First-principles data

| Compound | Space group | Method | Remark | Direct optical absorption onset E_onset at 1 μm⁻¹ [eV] | Calculated onset–gap separation (E_onset − E_gap) [eV] | Direct optical absorption onset E_onset at 10 μm⁻¹ [eV] | α at 589 nm (direct transitions only) [per μm] | Limiting efficiency of a 0.5-micrometre-thick solar cell based on the direct absorption spectrum [%] |
|---|---|---|---|---|---|---|---|---|
| triclinic SrCu(HF2)F4 | P-1, #2 | r2SCAN shifted to the HSE06 gap | - | 4.04 | 0.11 | 4.85 | 0.00 | 0.0 |
| triclinic C22H20Ag2F6N4O6S2 | P-1, #2 | r2SCAN+rVV10 shifted to the HSE06 gap | - | 4.14 | 0.00 | 4.94 | 0.00 | 0.0 |
| monoclinic Na2AlCrO4 | P2/m, #10 | r2SCAN+U shifted to the HSE06 gap | - | 5.54 | 0.37 | 6.30 | 0.00 | 0.0 |
| monoclinic K3Li2IO6 | C2/m, #12 | r2SCAN shifted to the HSE06 gap | - | 4.79 | 0.87 | 5.63 | 0.00 | 0.0 |
| monoclinic BaCuCl3 | P21/c, #14 | r2SCAN+rVV10 shifted to the HSE06 gap | - | 4.74 | 0.26 | 5.05 | 0.00 | 0.0 |
| hilgardite-type Pb2B5O9I | - | r2SCAN shifted to the HSE06 gap with spin–orbit coupling | - | 3.47 | 0.04 | 3.52 | 0.00 | 1.4 |
| tetragonal AcSF | P4/nmm, #129 | r2SCAN shifted to the HSE06 gap | - | 3.90 | 0.99 | 5.61 | 0.00 | 0.7 |
| monoclinic Ra2CdO2Cl2 | C2/m, #12 | r2SCAN+rVV10 shifted to the HSE06 gap | - | 4.93 | 0.47 | 5.89 | 0.00 | 0.0 |
| orthorhombic Sr2SiS4 | Pnma, #62 | r2SCAN+rVV10 shifted to the HSE06 gap | - | 4.39 | 0.24 | 4.99 | 0.00 | 0.0 |
| monoclinic CaNb2F12 | C2, #5 | r2SCAN+rVV10 shifted to the HSE06 gap | - | 7.72 | 0.05 | 7.85 | 0.00 | 0.0 |
| trigonal RbPbCrCl6 | P312, #149 | r2SCAN+U+rVV10 shifted to the HSE06 gap | - | 3.53 | 0.09 | 4.79 | 0.00 | 0.5 |
| rhombohedral Rb5ErHfMo6O24 | R-3c, #167 | r2SCAN shifted to the HSE06 gap | 4f levels left out | 5.36 | 0.01 | 5.75 | 0.00 | 0.0 |
| rhombohedral CsAsF6 | R-3, #148 | r2SCAN shifted to the HSE06 gap | - | 8.87 | 0.51 | 9.15 | 0.00 | 0.0 |
| Rb2Tl3GaBr6 | C2/m | r2SCAN+rVV10 shifted to the HSE06 gap | - | 3.29 | 0.04 | 4.00 | 0.00 | 2.2 |
| triclinic Cr5(PO4)4 | P-1, #2 | r2SCAN+U shifted to the HSE06 gap | - | 2.81 | 0.01 | 5.25 | 0.00 | 4.7 |
| tetragonal BeGa2S4 | I-42m, #121 | r2SCAN shifted to the HSE06 gap | - | 3.50 | 0.08 | 4.35 | 0.00 | 1.2 |
| monoclinic Rb6H5Cl | C2/m, #12 | r2SCAN+rVV10 shifted to the HSE06 gap | - | 4.41 | 0.01 | 4.53 | 0.00 | 0.0 |
| monoclinic Sr3(SeO3)2Cl2 | C2, #5 | r2SCAN shifted to the HSE06 gap | - | 5.75 | 0.06 | 6.54 | 0.00 | 0.0 |
| tetragonal Fr3MgH5 | I4/mcm, #140 | r2SCAN+rVV10 shifted to the HSE06 gap | - | 3.27 | 0.14 | 4.51 | 0.00 | 2.2 |
| trigonal NaBiMgBr6 | P-31c, #163 | r2SCAN shifted to the HSE06 gap with spin–orbit coupling | - | 3.37 | 0.09 | 3.37 | 0.00 | 1.8 |
| C7H6Cl4N2O2 | Cc | r2SCAN+rVV10 shifted to the HSE06 gap | - | 3.82 | 0.03 | 3.86 | 0.00 | 0.2 |
| rhombohedral Rb4NaH5 | R-3m, #166 | r2SCAN shifted to the HSE06 gap | - | 3.94 | 0.06 | 4.12 | 0.00 | 0.0 |
| orthorhombic C4H10ClN | Pnma, #62 | r2SCAN+rVV10 shifted to the HSE06 gap | - | 6.80 | 0.19 | 7.24 | 0.00 | 0.0 |
| Li2SnF6 | P-31m | r2SCAN shifted to the HSE06 gap | - | 7.88 | 0.04 | 8.17 | 0.00 | 0.0 |